First-principles data

Within r²SCAN+rVV10, C₂₀H₂₂O₄ [C2] is found to have a ratio of bulk modulus to shear modulus of 2.47, a longitudinal sound velocity of 3.68 km/s, a transverse wave speed c_T of 1.89 km/s, a Debye velocity of 2.11 km/s, a Debye temperature T_D of 304 K and a minimum phonon thermal conductivity of 0.97 W/m-K.
Within r2SCAN, BaNi4P2 [R-3m] (remark: metallic, and in good metals electrons carry most of the heat) is found to have a ratio of bulk modulus to shear modulus of 4.19, a longitudinal sound velocity of 4.86 km/s, a transverse wave speed c_T of 2.07 km/s, a Debye velocity of 2.34 km/s, a Debye temperature T_D of 281 K and a minimum phonon thermal conductivity of 0.82 W/m-K.
Within r²SCAN+rVV10, intermetallic La₃Y₂Bi₃ [P6₃/mcm] (remark: metallic, and in good metals electrons carry most of the heat) is found to have a ratio of bulk modulus to shear modulus of 1.85, a longitudinal sound velocity of 3.41 km/s, a transverse wave speed c_T of 1.91 km/s, a Debye velocity of 2.13 km/s, a Debye temperature T_D of 200 K and a minimum phonon thermal conductivity of 0.40 W/m-K.
intermetallic Mn₂Pd₆Cu [P4₂/mnm] was studied in r2SCAN (remark: metallic, and in good metals electrons carry most of the heat), where its ratio of bulk modulus to shear modulus equals 2.89, its longitudinal sound velocity equals 4.77 km/s, its transverse wave speed c_T equals 2.32 km/s, its Debye velocity equals 2.61 km/s, its Debye temperature T_D equals 318 K and its minimum phonon thermal conductivity equals 0.88 W/m-K.
Within r2SCAN, the calcium ruthenium boride CaRuB₄ [Cmmm] (remark: metallic, and in good metals electrons carry most of the heat) is found to have a ratio of bulk modulus to shear modulus of 1.13, a longitudinal sound velocity of 9.31 km/s, a transverse wave speed c_T of 5.93 km/s, a Debye velocity of 6.52 km/s, a Debye temperature T_D of 898 K and a minimum phonon thermal conductivity of 2.5 W/m-K.
the silver palladium scandium oxide Ag₃PdSc₃O₈ [C2/m] was studied in r2SCAN, where its ratio of bulk modulus to shear modulus equals 3.43, its longitudinal sound velocity equals 5.18 km/s, its transverse wave speed c_T equals 2.38 km/s, its Debye velocity equals 2.68 km/s, its Debye temperature T_D equals 329 K and its minimum phonon thermal conductivity equals 0.94 W/m-K.
intermetallic Sc₂Pd₃Ga [P-3m1] was studied in r2SCAN (remark: metallic, and in good metals electrons carry most of the heat), where its ratio of bulk modulus to shear modulus equals 7.69, its longitudinal sound velocity equals 4.40 km/s, its transverse wave speed c_T equals 1.47 km/s, its Debye velocity equals 1.67 km/s, its Debye temperature T_D equals 195 K and its minimum phonon thermal conductivity equals 0.63 W/m-K.
Within r²SCAN+rVV10, Mn4In4Se5S5 [Cm] is found to have a ratio of bulk modulus to shear modulus of 2.30, a longitudinal sound velocity of 3.61 km/s, a transverse wave speed c_T of 1.89 km/s, a Debye velocity of 2.12 km/s, a Debye temperature T_D of 220 K and a minimum phonon thermal conductivity of 0.50 W/m-K.
Within r²SCAN+rVV10, CuSbTe [Pnma] is found to have a ratio of bulk modulus to shear modulus of 2.36, a longitudinal sound velocity of 3.72 km/s, a transverse wave speed c_T of 1.94 km/s, a Debye velocity of 2.17 km/s, a Debye temperature T_D of 213 K and a minimum phonon thermal conductivity of 0.46 W/m-K.
Within r2SCAN, intermetallic ScTaIr₆ [P4/mmm] (remark: metallic, and in good metals electrons carry most of the heat) is found to have a ratio of bulk modulus to shear modulus of 1.75, a longitudinal sound velocity of 5.26 km/s, a transverse wave speed c_T of 3.00 km/s, a Debye velocity of 3.33 km/s, a Debye temperature T_D of 403 K and a minimum phonon thermal conductivity of 1.0 W/m-K.
Within r2SCAN, the tungsten chromium boride WCrB [Pnma] (remark: metallic, and in good metals electrons carry most of the heat) is found to have a ratio of bulk modulus to shear modulus of 1.72, a longitudinal sound velocity of 6.83 km/s, a transverse wave speed c_T of 3.90 km/s, a Debye velocity of 4.34 km/s, a Debye temperature T_D of 587 K and a minimum phonon thermal conductivity of 1.7 W/m-K.
Within r2SCAN, intermetallic MgGa₇ [Fm-3m] (remark: metallic, and in good metals electrons carry most of the heat) is found to have a ratio of bulk modulus to shear modulus of 5.41, a longitudinal sound velocity of 3.45 km/s, a transverse wave speed c_T of 1.33 km/s, a Debye velocity of 1.50 km/s, a Debye temperature T_D of 171 K and a minimum phonon thermal conductivity of 0.50 W/m-K.